Simulation summary

Calculations on aluminum on the nitrogen site (AlN) in ordered Sc0.125Al0.875N (Cm) (site 4b at 0.03 0.26 0.18) with HSE06 (remark: further charges may be stable) yield a (3+/2+) defect level above the top of the valence band of 2.63 eV, a (3+/2+) defect level below the bottom of the conduction band of 2.75 eV, a (2+/+) defect level above the top of the valence band of 3.08 eV, a (2+/+) defect level below the bottom of the conduction band of 2.30 eV, a (+/0) defect level above the top of the valence band of 3.39 eV and a (+/0) defect level below the bottom of the conduction band of 1.99 eV.